First-principles data

According to LDA, Ca3Ti2O7 (Cmc21) (compare: mixture) has a volume in LDA of 11.38 Å³ per atom and a formation energy in LDA of -3.498 eV per atom. Experimentally, it has a formation enthalpy of -3950.5 kJ/mol (298 K).